First-principles data

## a-Si-Sr-O-N (cation ratio Si:Sr = 71:29, N/(N+O) = 0.52)
DFT (r2SCAN) results
remark: a learned potential made the glass
static relative permittivity εr: 9.257